DFT results

| Crystal | Space group | Functional | Result |
|---|---|---|---|
| kesterite Ag₂ZnSnTe₄ | - | HSE06 | net magnetic moment per formula unit 0.00 μB |
| Cs2Ca3Ge8 | R-3 | r²SCAN | net magnetic moment per formula unit 0.00 μB |
| Rb₄MgHgF₈ | Cmmm | r2SCAN+rVV10 | total magnetic moment 0.00 μB/formula unit |
| CeMoO₄Cl | Pc | r2SCAN+D4 | net magnetic moment per formula unit 0.00 μB |